First-principles data

r2SCAN meta-GGA predicts that Au<sub>2</sub>LaGe<sub>2</sub> [I4/mmm] has a unit-cell volume (10 atoms) of 209.6 Å³.
PET-MAD-S 1.6 (machine-learned potential) predicts that AlLa<sub>2</sub>Mg [P4/mmm] (remark: doubtful: it relaxed to a cell whose proportions differ from the given one's by over 8%) has a unit-cell volume of 118.8 Å³ and a number of formula units Z of 1.